With r²SCAN, we obtain for Ba7Au2N2 [C2/m] an average volume per atom of 44 Å^3/atom. With r²SCAN, we obtain for monoclinic Ru<sub>2</sub>Sr<sub>2</sub>CP<sub>2</sub> [C2/m, #12] (remark: metallic, and in good metals electrons carry most of the heat) a bulk-to-shear modulus ratio of 1.85, a compressional wave velocity of 5.23 km/s, a v<sub>t</sub> of 2.93 km/s, a v<sub>m</sub> of 3.26 km/s, a Debye temperature (Θ<sub>D</sub>) of 364 K and an amorphous limit of the lattice thermal conductivity of 0.87 W/(m·K). With r²SCAN, we obtain for V2Al5C5 [P63/mmc] an average volume per atom of 11 Å^3/atom. With GW (G0W0 from HSE06), we obtain for orthorhombic WCrO<sub>4</sub> [Cmmm, #65] a calculated energy gap of 1.1 eV. Calculations on Zr11Co4Zn9 [Cmmm] with r²SCAN yield a calculated energy gap of 0.0 eV. With r²SCAN, we obtain for Ca3Cu2Ga3 [Cmcm] a minimum Cu–Ga interatomic distance of 2.50 angstrom, a minimum Ca–Ga interatomic distance of 3.01 angstrom and a minimum Ca–Cu interatomic distance of 3.04 angstrom. With HSE, we obtain for Ca<sub>2</sub>Rb<sub>2</sub>PAs [No. 99] a calculated E<sub>g</sub> (direct) of 2.305 eV. Calculations on the H interstitial (H<sub>i</sub>) in orthorhombic indium orthovanadate (InVO<sub>4</sub>) [Cmcm, #63] with r2SCAN with HSE06 band edges yield a number of unpaired electrons in the +1 charge state of 0.00 and a number of unpaired electrons in the 0 charge state of 1. With r²SCAN, we obtain for Na3ReF8 [I4/mmm] a Re-site μ<sub>spin</sub> magnitude (incl. SOC) of 1.07 μ_B. With r²SCAN, we obtain for Li2IrTeSe5 [P21/m] an average volume per atom of 24 Å^3/atom. Calculations on tetragonal NiBaCsCl<sub>6</sub> [I-4m2, #119] with r2SCAN+U+rVV10 yield a magnetic moment per atom of 0.1 Bohr magnetons per atom. Calculations on monoclinic Hf<sub>2</sub>Sc<sub>2</sub>C<sub>3</sub> [C2/m, #12] with r²SCAN yield a spectral reflectance R(λ) at 450 nm of 35 %, a spectral reflectance R(λ) at 550 nm of 40 %, a spectral reflectance R(λ) at 633 nm of 42 % and a spectral reflectance R(λ) at 650 nm of 42 %. Calculations on hexagonal CuPdIrMg<sub>3</sub>Y<sub>3</sub> (10-10) [P-6, #174] (outermost layer MgCu, subsurface Y) with r²SCAN yield a vacuum work function of 3.4 eV. With GFN1-xTB (tight binding), we obtain for monoclinic Pb<sub>4</sub>SnSeTe<sub>4</sub> [C2/m, #12] (+1% uniaxial strain along [001]) an average volume per atom of 28 Å^3/atom. With r2SCAN with HSE06 band edges, we obtain for a Na-on-Ca antisite defect (Na<sub>Ca</sub>) in double perovskite Ca<sub>2</sub>NaIO<sub>6</sub> (remark: further charges may be stable) a ZPL of the conduction-band-to-defect transition (initial charge state 0) of 3.41 eV, a lattice relaxation energy for electron capture by the 0 charge state of 1.29 eV, a mean phonon energy of the q → q − 1 electron-capture transition with q = 0 of 56 meV, a lower bound on the HR factor for electron capture at charge 0 of 23.3, a classical NMP barrier (e⁻ capture, initial charge state 0) of 0.87 eV and a luminescence band maximum for radiative capture of an electron by the defect with charge 0 of 2.12 eV. Calculations on tetragonal ordered ZnIn<sub>0.5</sub>Ga<sub>4.5</sub> [I4<sub>1</sub>/amd, #141] with r²SCAN yield an occupation n_4s per Ga atom of 1.2, a mean energy of the filled gallium 4s states measured from the Fermi level of -5.75 eV, an occupation n_4p per Ga atom of 2.1 and a mean energy of the filled gallium 4p states measured from the Fermi level of -4.13 eV. With r²SCAN, we obtain for rhombohedral CaSc<sub>3</sub>B<sub>4</sub>O<sub>12</sub> (01-12) [R32, #155] (outermost layer O, subsurface O and CaScB<sub>2</sub>O<sub>2</sub> and, on the other side, outermost layer O, subsurface 2 O) an average surface energy of 0.96 J/m^2 and an isotropic part of the mean tensile surface stress of 0.2 N/m. With r²SCAN, we obtain for cubic Fe<sub>3</sub>ReSi<sub>4</sub> [Im-3m, #229] a magnetic moment per atom of 0.0 Bohr magnetons per atom. Calculations on orthorhombic Ta<sub>2</sub>ZrC<sub>3</sub> [Immm, #71] with r²SCAN yield a λ<sub>dip</sub> (reflectance) of 490 nm and a R at the reflectance dip of 25 %. With r²SCAN, we obtain for MgNi3Si6 [R-3m] (remark: metallic, and in good metals electrons carry most of the heat) a κ<sub>e</sub> (Wiedemann–Franz, 300 K) of 78 W/(m·K), a bulk-to-shear modulus ratio of 1.87, a compressional wave velocity of 7.21 km/s, a v<sub>t</sub> of 4.03 km/s, a v<sub>m</sub> of 4.48 km/s, a Debye temperature (Θ<sub>D</sub>) of 552 K and an amorphous limit of the lattice thermal conductivity of 1.5 W/(m·K). Calculations on hexagonal In<sub>3</sub>IrCa<sub>3</sub>Ge<sub>2</sub> [P-62m, #189] with r²SCAN yield an Im ε<sub>inter</sub> at ħω = 3 eV of 13 and an Im ε<sub>inter</sub> at ħω = 5 eV of 6.1. With HSE, we obtain for monoclinic Fe<sub>3</sub>CoCa<sub>2</sub>Sr<sub>2</sub>O<sub>12</sub> [Pm, #6] a calculated band gap in one spin channel of 1.65 eV. With r²SCAN, we obtain for monoclinic NbHfSi<sub>2</sub>C<sub>4</sub> [Pm, #6] (1 + 1 superlattice) a ρ of 6.366 g cm⁻³, a mean nearest-neighbour (NN) spacing of 1.932 angstrom, a unit cell dimension a of 4.825 angstrom, a unit-cell parameter b of 3.293 angstrom, a lattice parameter c of 6.166 angstrom and a ∠(a, c) of the conventional cell of 90.52 deg. With r²SCAN, we obtain for tetragonal W<sub>3</sub>Ge<sub>4</sub> [I4/mmm, #139] an average volume per atom of 15 Å^3/atom.